DFT results

Within DFT-r2SCAN, monoclinic Pt3CaP2F2 (space group Pc) is found to have a density of 9.61 g/cm³, an energy relative to the most stable decomposition products of 351 meV/atom, a cohesive energy of 5.04 eV per atom and an electronic density of states at the Fermi level N(EF) of 0.36 per eV per atom.
413 MAX phase Ti4AlN3 was studied in DFT-r2SCAN, where its density equals 4.81 g/cm³, its energy relative to the most stable decomposition products equals -23 meV/atom, its cohesive energy equals 6.23 eV per atom and its electronic density of states at the Fermi level N(EF) equals 0.15 per eV per atom. In the lab, it shows a density of 4.7 g/cm³ (413 MAX phase).
Within vdW-DF3-opt2, trigonal Nb2TiS6 (space group P-3m1) is found to have a density of 4.23 g/cm³, an energy relative to the most stable decomposition products of 10 meV/atom and an electronic density of states at the Fermi level N(EF) of 0.65 per eV per atom.
Within r2SCAN+rVV10, a-AlHfOxNy (Al:Hf = 92:8, O:N = 83:17) (remark: a learned potential made the glass) is found to have a density of 3.857 g/cm³, a Young modulus of 183.525 GPa, an average cation coordination number of 4.601, a bond length (mean) of 1.857 Å and an E_form of -2.901 eV per atom.
a-Hf0.81Si0.1Zr0.09O2 was studied in r2SCAN+rVV10 (remark: a learned potential made the glass), where its density equals 8.51 g/cm³.
Within DFT-r2SCAN, tetragonal La3Ge6N11 (space group P4bm) is found to have a density of 5.89 g/cm³, an energy relative to the most stable decomposition products of -31 meV/atom and a cohesive energy of 5.09 eV per atom.
Within r2SCAN+rVV10, rhombohedral CdMg4S5 (space group R3m) is found to have a density of 2.67 g/cm³, an energy relative to the most stable decomposition products of 50 meV/atom and a cohesive energy of 3.86 eV per atom.
orthorhombic NbTe3 (space group Cmcm) was studied in r2SCAN+D4, where its density equals 7.30 g/cm³, its energy relative to the most stable decomposition products equals 22 meV/atom and its electronic density of states at the Fermi level N(EF) equals 0.41 per eV per atom.
tetragonal Ni2FeV (space group P4/mmm) was studied in DFT-r2SCAN, where its density equals 8.20 g/cm³.
Within DFT-r2SCAN, tetragonal Ga4Mo2Zr (space group I4/mmm) (non-spin-polarized) is found to have a density of 8.29 g/cm³, a cohesive energy of 4.38 eV per atom and an electronic density of states at the Fermi level N(EF) of 0.424 per eV per atom.
Within DFT-r2SCAN, hexagonal TaAuS2 (space group P-6m2) is found to have a density of 9.86 g/cm³, an energy relative to the most stable decomposition products of 10 meV/atom and an electronic density of states at the Fermi level N(EF) of 0.09 per eV per atom.
tetragonal V2TiO6 (space group P4_2/mnm) was studied in r2SCAN+U, where its density equals 4.52 g/cm³ and its energy relative to the most stable decomposition products equals 19 meV/atom.
Within DFT-HSE06, ZnSnCl6 (space group P3) is found to have a density of 3.232 g/cm³, a mean nearest-neighbour (NN) spacing of 2.384 Å, a unit-cell edge length a of 6.342 Å and a unit-cell edge length c of 17.56 Å.
monoclinic Al10Co3Fe7 (space group P2/m) was studied in DFT-PBEsol, where its density equals 6.09 g/cm³, its energy relative to the most stable decomposition products equals 1 meV/atom and its electronic density of states at the Fermi level N(EF) equals 0.84 per eV per atom.
Within DFT-r2SCAN, GdTaO4 (space group I41/a) (remark: elastically unstable) is found to have a density of 8.72 g/cm³.
cubic Sn2CuCa6N (space group Fm-3m) was studied in DFT-r2SCAN, where its density equals 3.48 g/cm³, its energy relative to the most stable decomposition products equals 133 meV/atom and its cohesive energy equals 3.43 eV per atom.
Within DFT-r2SCAN, tetragonal NiNb2Ba (space group P4/nmm) is found to have a density of 7.15 g/cm³, an energy relative to the most stable decomposition products of 247 meV/atom, a cohesive energy of 4.77 eV per atom and an electronic density of states at the Fermi level N(EF) of 1.01 per eV per atom.
Within DFT-r2SCAN, tetragonal CuIrTi6 (space group I4/mmm) is found to have a density of 7.10 g/cm³, an energy relative to the most stable decomposition products of 74 meV/atom, a cohesive energy of 5.17 eV per atom and an electronic density of states at the Fermi level N(EF) of 0.86 per eV per atom.
orthorhombic IrNi2Ti3 (space group Cmmm) was studied in DFT-r2SCAN, where its density equals 9.02 g/cm³.
Within r2SCAN+rVV10, amorphous As33S39Se28 (remark: a learned potential made the glass) is found to have a density of 3.519 g/cm³, a Young modulus of 13.095 GPa, a mean coordination number ⟨r⟩ of 2.333, a bond length (mean) of 2.318 Å and an E_form of -0.029 eV per atom.
Within r2SCAN+rVV10, a-HfAlOxNy (Hf:Al = 65:35, O:N = 50:50) (remark: a learned potential made the glass) is found to have a density of 8.22 g/cm³.
Within r2SCAN+rVV10, hexagonal PbTe (space group P6_3mc) is found to have a density of 7.493 g/cm³, a mean nearest-neighbour (NN) spacing of 3.006 Å, a unit-cell edge length a of 4.381 Å, a unit-cell edge length c of 17.85 Å and a mean Te-site bond distance (CN = 3) of 3.006 Å. Experimentally, PbTe (altaite, Fm-3m) has a density of 8.16 g/cm³ (293 K).
Cu2CdGeS4 (space group I-42m) was studied in DFT-r2SCAN, where its density equals 4.62 g/cm³, its energy relative to the most stable decomposition products equals -5 meV/atom and its cohesive energy equals 3.59 eV per atom. In the lab, Cu2CdGeS4 (orthorhombic, Pmn21) shows a density of 4.6067 g/cm³ (from X-ray cell).
tetragonal Bi2O2Se (space group I4/mmm) was studied in r2SCAN+D4, where its density equals 9.55 g/cm³ and its energy relative to the most stable decomposition products equals -61 meV/atom.
Within DFT-r2SCAN, orthorhombic Ir2TiO6 (space group Pmn2_1) is found to have a density of 9.21 g/cm³, an energy relative to the most stable decomposition products of 31 meV/atom, a cohesive energy of 5.71 eV per atom and an electronic density of states at the Fermi level N(EF) of 0.35 per eV per atom.
monoclinic Ru2NdO5 (space group C2/c) was studied in DFT-r2SCAN, where its density equals 7.81 g/cm³, its energy relative to the most stable decomposition products equals 64 meV/atom and its electronic density of states at the Fermi level N(EF) equals 0.21 per eV per atom.
orthorhombic Ti3Ba4O10 (space group Fmm2) was studied in r2SCAN+rVV10, where its density equals 6.04 g/cm³, its energy relative to the most stable decomposition products equals 0 meV/atom and its cohesive energy equals 6.50 eV per atom.
Within DFT-r2SCAN, monoclinic Bi4AlScBa3 (space group Cm) is found to have a density of 6.358 g/cm³, a mean nearest-neighbour (NN) spacing of 3.023 Å, a unit-cell edge length a of 16.00 Å, a b lattice parameter of 4.787 Å, a unit-cell edge length c of 10.71 Å and a β angle of the conventional unit cell of 122.8 degrees.
a-Ge0.36Si0.17Sb0.16Te0.31 was studied in r2SCAN+rVV10 (remark: a learned potential made the glass), where its density equals 5.09 g/cm³.
Within r2SCAN+rVV10, cubic Zn4Te3Se (space group P-43m) is found to have a density of 5.63 g/cm³, an energy relative to the most stable decomposition products of 18 meV/atom and a cohesive energy of 2.71 eV per atom.
cubic TaN (space group Pm-3m) was studied in DFT-r2SCAN, where its density equals 12.83 g/cm³, its mean nearest-neighbour (NN) spacing equals 2.115 Å, its unit-cell edge length a equals 4.230 Å and its mean Ta-site bond distance (CN = 4) equals 2.115 Å. Experiment gives TaN (phase not stated) a density of 14.4 g/cm³.
Within r2SCAN+U, monoclinic MgCu2O4 (space group P2/m) is found to have a density of 4.12 g/cm³ and an energy relative to the most stable decomposition products of 173 meV/atom.